{"formula": "MnCo8(301) surface", "sg": "I4/mmm", "xc": "r²SCAN", "surface energy σ [J/m^2]": 2.4}
{"formula": "SrCaNi(PO4)2(001) surface", "sg": "P-1", "xc": "r2SCAN+U", "surface energy σ [J/m^2]": 0.6}
{"formula": "Ti2Ni", "sg": "I4/mmm", "case": "(101) surface, 14.2 Å film", "xc": "MS1", "remark": "doubtful: it includes the strain energy of another functional's geometry", "surface energy σ [J/m^2]": 2.4}
{"formula": "LiPdGa", "sg": "P-3m1", "case": "(11-20) surface", "xc": "r²SCAN", "surface energy σ [J/m^2]": 1.1}
{"formula": "Mg2CdSe3", "sg": "Cc", "case": "(010) surface, ending in MgCdSe2 over Mg2Se2", "xc": "r2SCAN+rVV10", "surface energy σ [J/m^2]": 0.6}
{"formula": "AsTe2(10-10) surface", "sg": "P-3m1", "case": "14.3 Å thick film", "xc": "HISS", "remark": "doubtful: it includes the strain energy of another functional's geometry", "surface energy σ [J/m^2]": 0.1}
{"formula": "SrPbS2(111) surface", "sg": "P4/mmm", "xc": "r2SCAN+rVV10", "surface energy σ [J/m^2]": 0.6}
{"formula": "Be2Hf(11-20) surface", "sg": "P6/mmm", "case": "11.3 Å thick film", "xc": "r²SCAN", "surface energy σ [J/m^2]": 2.8}
{"formula": "BiIn24Al7N32(-111) surface", "sg": "P1", "xc": "r²SCAN", "surface energy σ [J/m^2]": 1.4}
{"formula": "Ta3W2Mo", "sg": "P4/mmm", "case": "(110) surface, 4.5 Å film", "xc": "EAM (force field)", "surface energy σ [J/m^2]": 2.2}
{"formula": "Mn3Co(100) surface", "sg": "Cmcm", "xc": "r²SCAN", "surface energy σ [J/m^2]": 2.0}
{"formula": "As2Te3", "sg": "Cmc21", "case": "(010) surface", "xc": "r2SCAN+D4", "surface energy σ [J/m^2]": 0.2}
{"formula": "CaHfN2(11-20) surface", "sg": "R-3m", "case": "11.4 Å thick film", "xc": "PET-MAD-S 1.6 (machine-learned potential)", "surface energy σ [J/m^2]": 2.2}
{"formula": "MgRh4Se8", "sg": "F-43m", "case": "(001) surface, 5.2 Å film", "xc": "r2SCAN+SOC", "remark": "doubtful: it includes the strain energy of another functional's geometry", "surface energy σ [J/m^2]": 0.5}
{"formula": "ZrNi4Zn(110) surface", "sg": "F-43m", "case": "top layer a half layer of Ni, then ZrNi2Zn", "xc": "r²SCAN", "surface energy σ [J/m^2]": 2.3}
{"formula": "AuPO4(111) surface", "sg": "C2/c", "xc": "r²SCAN", "surface energy σ [J/m^2]": 0.9}
{"formula": "double perovskite Sr2NiReO6(101) surface", "case": "top layer a half layer of Ni, then O", "xc": "r²SCAN", "surface energy σ [J/m^2]": 0.9}
{"formula": "In2(CN2)3(01-12) surface", "sg": "R-3c", "case": "top layer N, then C", "xc": "r²SCAN", "surface energy σ [J/m^2]": 0.5}
{"formula": "PdPS(100) surface", "sg": "Pbcn", "case": "top layer S, then Pd", "xc": "r2SCAN+rVV10", "surface energy σ [J/m^2]": 0.2}
{"formula": "Ga2Ti2O7(010) surface", "sg": "P2_1/c", "case": "14.7 Å thick film", "xc": "MACE-MPA-0 (machine-learned potential)", "surface energy σ [J/m^2]": 0.8}
{"formula": "TlTmTe2(0001) surface", "sg": "R-3m", "case": "top layer a half layer of Tl, then Te", "xc": "r2SCAN+rVV10", "surface energy σ [J/m^2]": 0.3}
{"formula": "Rh3Sn2Bi(20-23) surface", "sg": "P6/mmm", "xc": "r²SCAN", "surface energy σ [J/m^2]": 1.3}
{"formula": "Ag2PdO3(103) surface", "sg": "Imma", "xc": "r²SCAN", "remark": "perhaps lowered by a distortion", "surface energy σ [J/m^2]": 0.4}
{"formula": "Ba2Hf3O8(110) surface", "sg": "C2/m", "case": "11.4 Å thick film", "xc": "SevenNet-0 (machine-learned potential)", "surface energy σ [J/m^2]": 0.7}
{"formula": "TiMnFeSi(110) surface", "sg": "F-43m", "xc": "r²SCAN", "surface energy σ [J/m^2]": 2.0}
{"formula": "Lu3Al5O12", "sg": "Ia-3d", "case": "(110) surface, ending in half a plane of Al over O", "xc": "r²SCAN", "surface energy σ [J/m^2]": 2.4}
{"formula": "ZrW4Al", "sg": "P4/nmm", "case": "(001) surface", "xc": "r²SCAN", "surface energy σ [J/m^2]": 1.1}
{"formula": "Au3GaSn", "sg": "P21/m", "case": "(001) surface, 8.6 Å film", "xc": "r2SCAN+SOC", "remark": "doubtful: it includes the strain energy of another functional's geometry", "surface energy σ [J/m^2]": 0.6}
{"formula": "rhombohedral BaBiO3(11-20) surface", "case": "6.2 Å thick film", "xc": "vdW-DF2", "remark": "doubtful: it includes the strain energy of another functional's geometry", "surface energy σ [J/m^2]": 0.7}
{"formula": "α-Ta5Si3(102) surface", "sg": "I4/mcm", "xc": "r²SCAN", "surface energy σ [J/m^2]": 2.7}
{"formula": "BaInGeF(100) surface", "sg": "P4/nmm", "xc": "r2SCAN+rVV10", "surface energy σ [J/m^2]": 0.8}
{"formula": "Sc6AsO12(14-50) surface", "sg": "R-3", "case": "top layer 2 O, then Sc6AsO8", "xc": "r²SCAN", "surface energy σ [J/m^2]": 1.1}